DFT results

## LaSr₃Pd (space group I4mm)
DFT-r2SCAN results
unit cell volume: 444.1 Å³
number of formula units Z: 2
volume per atom: 44.41 Å³

## HfVCo4 (space group F-43m)
DFT-r2SCAN results
conventional cell volume (Z = 4): 308.6 Å³

## inverse spinel CoFe₂O₄ (space group Imma)
HSE06+D3 results
remark: D3 may have made this false
volume of the conventional unit cell: 288.7 Å³
number of formula units Z: 4

## Cs₂Au₂Sb (space group P3̄m1)
DFT-r2SCAN results
unit cell volume: 400.3 Å³
number of atoms in the cell: 10

## Sn₄ZnTe₅ (space group I4/mmm)
DFT-r2SCAN results
volume of the unit cell (Z = 2): 616.3 Å³

## BaGa₃In (space group I4mm)
OFR2 results
conventional cell volume: 238.4 Å³
number of atoms in the cell: 10

## SiS₂ (space group P2₁/c)
SevenNet-l3i5+D3(BJ) (machine-learned potential) results
cell volume: 267.6 Å³
number of formula units Z: 4

## ScAgGa (space group P-6m2)
DFT-PBEsol results
volume of the unit cell: 53.67 Å³
number of formula units Z: 1

## In4GaAl3As8 (space group P-4m2)
PET-OMat-S (machine-learned potential) results
unit cell volume: 423.1 Å³
number of atoms in the cell: 16

## NiRuF₆ (space group P312)
DFT-r2SCAN results
conventional cell volume: 92.47 Å³
number of formula units Z: 1
volume per atom: 11.56 Å³

## Ta₂Mo₂CN (space group Imm2)
r2SCAN+SOC results
unit cell volume (12 atoms): 152.8 Å³

## Ti₂TaVC₄ (space group P6₃/mmc)
DFT-PBEsol results
volume of the conventional unit cell (Z = 2): 157.6 Å³